Simulation summary

r2SCAN with HSE06 band edges gives nickel incorporated on the aluminum sublattice in BaAl2O(BO3)2 (space group R32) a number of unpaired spins in charge state +1 of 4, a number of unpaired spins in charge state 0 of 3, a number of unpaired spins in charge state -1 of 2 and a number of unpaired spins in charge state -2 of 1. r²SCAN predicts that MgAg6Ga2 (space group C2/m) has a Ga quadrupolar coupling constant CQ (absolute value) of 4.45 MHz and a maximum gallium nuclear quadrupole resonance (NQR) frequency of 2.40 MHz. r2SCAN+rVV10 gives ordered ZnSnAs1.5P0.5 (space group C2) a second-order elastic constant C44 of 49.5 GPa, a second-order elastic constant C55 of 33.8 GPa, a second-order elastic constant C66 of 49.7 GPa, a second-order elastic constant C15 of -11.1 GPa, a second-order elastic constant C25 of -0.1 GPa and a second-order elastic constant C35 of 12.5 GPa. r²SCAN predicts that Y3AlGe2 (space group Pnma) has a number of electrons in occupied 4d states per Y atom of 2.1, a DOS-weighted average of E − EF over occupied Y 4d states of -1.86 eV, a number of electrons in occupied 3p states per Al atom of 2.2, a DOS-weighted average of E − EF over occupied Al 3p states of -3.37 eV, a number of electrons in occupied 4s states per Ge atom of 1.3 and a DOS-weighted average of E − EF over occupied Ge 4s states of -8.82 eV. r2SCAN with HSE06 band edges gives Pt3Sn on O-terminated diamond(001) (remark: this method failed its lab check) an n-type SBH of 1.58 eV and a p-type SBH of 3.71 eV. GGA-PBEsol gives BSiPN4 (space group R3) an E_form of -0.88 eV per atom. HSE gives electrons in La4Ga2O9 (space group P21/c) a peak thermoelectric power factor per relaxation time at 300 K of 2.8 ×10¹⁰ W/(m K² s), a peak thermoelectric power factor per relaxation time at 600 K of 8.3 ×10¹⁰ W/(m K² s) and a peak thermoelectric power factor per relaxation time at 900 K of 13 ×10¹⁰ W/(m K² s). r²SCAN predicts that corundum-type In2O3 (space group R-3c) (+1.5% biaxial strain in the (11-20) plane) has a strain energy of 4.390 meV/atom and a ⟨σ∥⟩ (tension positive) of 3.607 GPa. r²SCAN gives Ba4MgSi2N6 (space group Fddd) (temperature: 600 K) a frequency at 50% cumulative lattice thermal conductivity of 119 cm^-1 and a frequency at 90% cumulative lattice thermal conductivity of 370 cm^-1. r²SCAN gives CaCu2Al2 (space group P4/nmm) a Re(ε) at 633 nm of -15 and an imaginary part of the dielectric constant at a wavelength of 633 nm of 13. r²SCAN gives FeNiB (space group Pnma) a magnetic moment at the Fe site of 2.64 Bohr magnetons, a magnetic moment at the Ni site of 0.34 Bohr magnetons and a magnetic moment at the B site of -0.10 Bohr magnetons. r²SCAN predicts that Ni3Pt2Ga2 (space group C2/m) has an incompressibility of 192 GPa. r2SCAN+rVV10 shifted to the HSE06 gap gives Li3Y2ScTe6 (space group C2/m) a refractive index n for 589 nm light polarised normal to (001) of 3.05, a b-axis refractive index at 589 nm of 3.40 and a refractive index along the a axis at 589 nm of 3.40. HISS+SOC gives ordered LaAgAl0.5In0.5Ga2 (space group Pmm2) a D(E) averaged from about 0.2 eV below to about 0.2 eV above EF of 0.182 states/eV per atom. r2SCAN+rVV10 predicts that ordered ZnTe0.5Se0.5 (space group R3m) (temperature: 600 K) has a heat-carrier mean free path (median) of 46 nm, a median group velocity of heat-carrying phonons of 2.1 km/s and a median relaxation time τ of the heat carriers of 23 ps. MVS gives pyrite-type TiO2 (space group Pa-3) a me* of 0.83 m_0. In experiments on TiO2 (anatase, I41/amd), the electron mass is 1 m_e (approximate). r2SCAN+rVV10 predicts that K3Pm2DySe6 (space group C2/m) (remark: 4f levels left out) has a distance to the convex hull of 2 meV/atom and a density of 4.90 g cm⁻³. r²SCAN predicts that Mn22GaC6 (space group P-1) has a magnetic moment of 0.00 μ_B/atom. r2SCAN+rVV10 predicts that C8H20Br4N2Pb (space group P21/c) has a volume per atom of 11.8 Å³ per atom. DFT-LDA gives RuAgF6 (space group R-3) a largest local magnetic moment (spin contribution) of 1.462 Bohr magnetons. r2SCAN+SOC gives BaZn(SeO4)2 (space group R-3) a valence-band spin splitting of 0.00 meV, a valence-band spin-splitting constant of 0.00 eV Å, a spin splitting of the conduction band of 0.00 meV and a conduction-band spin-splitting coefficient α of 0.00 eV Å. GGA-PBEsol predicts that Mn3Cu (space group Pm-3m) has an E_form of 0.21 eV per atom. r2SCAN+rVV10 predicts that a neutral zinc vacancy in ZnIn2SnAs4 (space group I-42m) (Zn-rich conditions) has an E_f (unrelaxed) of 2.82 eV and a change in total magnetization of 0.0 Bohr magnetons. r²SCAN predicts that L12 Cu3Ag has a free-carrier plasma frequency of 8.52 eV, a √⟨v_F²⟩ of 11.4 ×10⁵ m/s and a product of electrical resistivity ρ and carrier mean free path λ of 8.02 ×10⁻¹⁶ Ω m².